First-principles data

crystal & symmetry & system & theory & remark & result \\
\hline
CoSb$_{2}$F$_{8}$ & C2/m, no. 12 & 121Sb nuclear gamma resonance (NGR) spectrum & r²SCAN+rVV10 & - & Sb isomer shift relative to InSb -6.21 mm/s; quadrupolar coupling constant at the Sb nucleus 15.82 mm/s; electric field gradient (EFG) V$_{zz}$ at antimony nuclei -36.1 ×10²¹ V/m²; EFG asymmetry parameter η at the Sb site 0.42 \\
ScInSe$_{2}$ & R$\bar{3}$m, no. 166 & - & r²SCAN+rVV10 & - & shear modulus 28 GPa; Young's modulus 71 GPa \\
Y3In4 & R-3 & - & r2SCAN & - & density of states at the Fermi energy 0.67 per eV per atom \\
NaGaPo$_{2}$ & I4/mcm, no. 140 & - & r²SCAN+rVV10 & - & density of states at the Fermi energy 0.011 per eV per atom \\
α-Hf2O(PO4)2 & C2/m & at 300 K & r2SCAN & - & κ$_{ph}$ 6.2 W/(m K); monoisotopic lattice thermal conductivity 6.2 W/(m K); phonon thermal conductivity κ$_{ph}$ in grains of size 100 nm 4.1 W/(m K); lattice thermal diffusivity 2.9 mm²/s; constant-volume volumetric heat capacity ρc_v 2.10 MJ/(m³ K); heat-capacity-weighted relative anharmonic linewidth (% of phonon frequency) 1.8 \\
LaZr$_{2}$Pb & Cmcm, no. 63 & - & vdW-DF3-opt1 & - & density of states within about 0.2 eV of the Fermi energy 1.133 states/eV per atom \\
NbOI$_{2}$ & C2, no. 5 & - & r²SCAN + SOC & The undoped crystal's own electrons and holes change the coefficient by 10 μV/K or more up to 10¹⁹ per cm³ at 900 K, and the second set's often at heavier doping and lower temperature too. Those values, of which some even have their sign reversed, hang on the gap, and on giving electrons and holes the same relaxation time. r2SCAN usually makes a gap too narrow. HSE06 gives these bands a gap of 1.61 eV & intrinsic S at 600 K -467 uV/K; intrinsic S at 900 K -366 uV/K \\
Ti2MoCo & P4/mmm & - & r2SCAN & - & magnetization M 0.0 Bohr magnetons per atom \\
ZrB$_{2}$(10$\bar{1}$1) (P6/mmm)/NbAs(001) (I4$_{1}$md) junction & - & - & r²SCAN+rVV10 & - & closest atomic contact across the interface 2.16 angstrom \\
Sc3S4 & I4/mmm & - & r2SCAN & - & bulk modulus B$_{0}$ 89 GPa \\
NiIrS$_{4}$ & P2$_{1}$/c, no. 14 & - & HSE06 & - & computed minimum direct band gap 0.92 eV \\
Y5InGa2 & Fmmm & Hg substituting for In, 1 in 4 & HSE06 & - & substitution energy 0.3 eV \\
Tl$_{2}$CoGeO$_{6}$ & R3, no. 146 & - & HSE06 & - & maximum absolute local magnetic moment on Co (atomic-sphere integration) 2.62 μB \\
Ti$_{2}$CoIn & F$\bar{4}$3m, no. 216 & - & SevenNet-l3i5 (machine-learned potential) & - & ΔE$_{f}$ -0.1 eV atom⁻¹ \\
glassy Si$_{0.54}$La$_{0.4}$Ti$_{0.06}$O$_{1.8}$ & - & - & r²SCAN+rVV10 & a learned potential made the glass & Cahill-Watson-Pohl minimum thermal conductivity at T = 300 K 0.89 W/(m K); Cahill-Pohl minimum thermal conductivity at high temperature 0.99 W/(m K); longitudinal sound velocity v$_{l}$ 5.02 km s⁻¹; v$_{T}$ 2.64 km s⁻¹ \\
Ba3Fe2TcO9 & P-3m1 & - & HSE06 & - & maximum absolute local magnetic moment on Fe (atomic-sphere integration) 3.90 μB; maximum absolute local magnetic moment on Tc (atomic-sphere integration) 0.52 μB \\